Calculated properties

DFT-r2SCAN run on Mn3SnGe2 (P6/mmm) finished: volume of the conventional unit cell = 102.5 Å³, number of formula units Z = 1
DFT-PBEsol run on LuNaSSe (#166) finished: volume of the unit cell (hexagonal axes) = 554.6 Å³, number of atoms in the cell = 24, volume per atom = 23.11 Å³
r2SCAN+D3(BJ) run on Al3C4GaLi4 (#215) finished: volume of the conventional unit cell = 118.1 Å³, number of formula units Z = 1
PET-OMat-S (machine-learned potential) run on Tl3ClBr2 (P-6m2) finished: conventional cell volume = 223.9 Å³, number of formula units Z = 1
PET-MAD-S 1.6 (machine-learned potential) run on LiRhSe2 (#164) finished: unit cell volume (4 atoms) = 71.38 Å³
DFT-r2SCAN run on L12 LaPd3 finished: volume of the conventional unit cell (4 atoms) = 74.16 Å³
DFT-PBE run on B2 RuSc finished: conventional cell volume = 33.10 Å³, number of atoms in the cell = 2
r2SCAN+rVV10 run on GePd4Sb (#62) finished: volume of the conventional unit cell = 385.7 Å³, number of atoms in the cell = 24, volume per atom = 16.07 Å³